First-principles data

Crystal & Space group & System & Method & Remark & Result \\
\hline
Ba$_{3}$Al$_{2}$N$_{4}$ (barium aluminum nitride) & C2/c, No. 15 & at a temperature of 300 K & r2SCAN & - & median mean free path (MFP) of heat-conducting phonons 4.1 nm; κ-weighted median phonon speed 2.0 km s⁻¹; median relaxation time of heat-carrying phonons 3.7 ps \\
RaCa$_{2}$Y$_{6}$O$_{12}$ (radium calcium yttrium oxide) & P-6, No. 174 & - & r2SCAN & - & mean atoms-in-molecules (AIM) charge on Ra 1.56 e; mean atoms-in-molecules (AIM) charge on Ca 1.58 e; mean atoms-in-molecules (AIM) charge on Y 2.18 e; mean atoms-in-molecules (AIM) charge on O -1.49 e \\
Sc$_{11}$Nb$_{3}$O$_{24}$ (scandium niobium oxide) & P1, No. 1 & O vacancy defect, Wyckoff site 1a, x = 0.47, y = 0.15, z = 0.01 & r2SCAN with HSE06 band edges & further charges may be stable & PL FWHM (300 K, hole capture, initial charge +1) 0.66 eV \\
interface of ZnO with Mg$_{0.25}$Cd$_{0.25}$Zn$_{0.5}$O grown on ZnO(0001) & - & - & HSE06 with spin–orbit coupling & this method failed a lab check: barrier for holes & valence-band edge of the first layer above that of the second layer 0.173 eV \\
TcW electrode on amorphous Al$_{2}$O$_{3}$ & - & - & r2SCAN & a learned potential made the glass & work function of the separated electrode 4.21 eV; unrelaxed W$_{ad}$ 2.17 J/m2 \\
MnFeAlSi (manganese iron aluminum silicide) & I-4m2, No. 119 & - & r2SCAN & - & shortest Fe–Al distance 2.59 Å; shortest Mn–Al distance 2.59 Å; shortest Mn–Si distance 2.59 Å \\
Zn$_{3}$O(SO$_{4}$)$_{2}$ & P2$_{1}$/m, No. 11 & Li at an interstitial site & r2SCAN with HSE06 band edges & further charges may be stable & ε(0/+1) − E$_{v}$ 5.08 eV; E$_{c}$ − ε(0/+1) 0.54 eV \\
Mg2ZnBN3 & P63/mmc & - & TPSSh & - & calculated minimum direct band gap 1.620 eV \\
TmOBr & P4/nmm & temperature: 300 & r2SCAN+D4 & - & κ$_{ph}$ ∥ c (300 K, BTE, r2SCAN) 0.68 W/m·K \\
Ba$_{2}$ZnS$_{3}$ (barium zinc sulfide) & Pnma, No. 62 & - & r2SCAN & - & E$_{hull}$ (compound itself excluded from the hull) -13 meV atom⁻¹ \\
LiMgAsO$_{4}$ & Cmcm, No. 63 & - & HSE06 & - & calculated minimum direct band gap 5.50 eV; calculated SOC-corrected band gap 5.45 eV \\
VNi5Al4 & P4/mmm & - & r2SCAN & - & resistivity × MFP, worst axis 15.9 ×10⁻¹⁶ Ω m² \\